Simulation summary

crystal  space group  system  theory  result
Pd2NiMn  P4/mmm, tetragonal  -  r2SCAN meta-GGA  ΔE_hull 65 meV per atom; E_coh 4.30 eV atom⁻¹; total density of states (TDOS) at E_F 0.62 per eV per atom; unenhanced Sommerfeld coefficient γ 5.84 mJ/(mol K²); ρ_calc 9.88 g/cm^3
V2ZrS4Se2  P-3m1, trigonal  -0.75% biaxial strain in the (0001) plane  PBEsol+DMFT  Sommerfeld parameter γ 48.348 mJ/(mol K²)
CoIrV  P6_3/mmc, hexagonal  +1.5% biaxial strain in the (0001) plane  PBEsol+DMFT  Sommerfeld parameter γ 6.159 mJ/(mol K²)
norsethite BaMgC2O6  R-3c, rhombohedral  -  r2SCAN meta-GGA  C_V at 50 K 39 J/(mol K); C_V at 100 K 82 J/(mol K); C_V at 200 K 130 J/(mol K); C_V at 298 K 158 J/(mol K); C_V at 600 K 206 J/(mol K); C_V at 1000 K 230 J/(mol K)
NiAs-type SnCu  -  -  r2SCAN meta-GGA  S_vib at 50 K 10.6 J/(mol K); S_vib at 100 K 30.8 J/(mol K); S_vib at 200 K 60.2 J/(mol K); S_vib at 298 K 79.0 J/(mol K); S_vib at 600 K 113.2 J/(mol K); S_vib at 1000 K 138.6 J/(mol K)
In4AgZr5  P4/mmm, tetragonal  -  r2SCAN meta-GGA  ΔE_hull 20 meV per atom; E_coh 4.44 eV atom⁻¹; total density of states (TDOS) at E_F 0.57 per eV per atom; unenhanced Sommerfeld coefficient γ 13.4 mJ/(mol K²); ρ_calc 7.91 g/cm^3
Al5Ag3Ca  Cmcm, orthorhombic  -  r2SCAN meta-GGA  ΔE_hull 78 meV per atom; E_coh 3.32 eV atom⁻¹; total density of states (TDOS) at E_F 0.25 per eV per atom; unenhanced Sommerfeld coefficient γ 5.40 mJ/(mol K²); ρ_calc 4.70 g/cm^3
NaRh6Si4  P-6m2  -  r2SCAN meta-GGA  ΔE_hull 0.0 meV per atom; E_coh 5.55 eV atom⁻¹; total density of states (TDOS) at E_F 0.33 per eV per atom; unenhanced Sommerfeld coefficient γ 8.5 mJ/(mol K²); ρ_calc 8.01 g/cm^3